First-principles data

Task: estimate the r²SCAN result for YVFe<sub>2</sub> in P4/mmm.
Answer: convex hull distance ΔE<sub>hull</sub> 265 meV atom⁻¹, cohesive energy per atom 4.36 eV atom⁻¹, density of states at the Fermi level 1.29 per eV per atom, Sommerfeld constant without mass enhancement 12.20 mJ/(mol K²) and crystal density 6.37 g/cm³

Q: What does r²SCAN give for TiMnRu<sub>2</sub> in P4/mmm?
A: The convex hull distance ΔE<sub>hull</sub> is 0.0 meV atom⁻¹, the cohesive energy per atom is 5.62 eV atom⁻¹, the density of states at the Fermi level is 0.46 per eV per atom, the Sommerfeld constant without mass enhancement is 4.36 mJ/(mol K²) and the crystal density is 9.11 g/cm³.